| Compound | Space group | Functional | Result |
|---|---|---|---|
| Cs₂Er₂PaS₆ | C2/m, monoclinic | r2SCAN+rVV10 | M_tot (excl. 4f) 1 μB per formula unit; magnetization μ₀M without 4f moments 0.034 T |
| PrNi₄Cd | F4̄3m, cubic | r2SCAN | M_tot (excl. 4f) 0.75 μB per formula unit; magnetization μ₀M without 4f moments 0.098 T; P(EF) in % without 4f magnetic moments -47 |
| neodymium ferroborate (NdFe₃(BO₃)₄) | R32, rhombohedral | r2SCAN+U | M_tot (excl. 4f) 0.00 μB per formula unit |
| Ho₂FeGa₈ | P4/mmm, tetragonal | r2SCAN | M_tot (excl. 4f) 0.00 μB per formula unit |
| Pr₂Co₂Al | C2/c, monoclinic | r2SCAN | M_tot (excl. 4f) 0.00 μB per formula unit |
| TbMnInBr₆ | P3̄1c, trigonal | r2SCAN+U+rVV10 | M_tot (excl. 4f) 0.00 μB per formula unit |
| LiTb₅Sn₃ | P6₃/mcm, hexagonal | r2SCAN | M_tot (excl. 4f) 2.96 μB per formula unit; magnetization μ₀M without 4f moments 0.14 T; P(EF) in % without 4f magnetic moments 30 |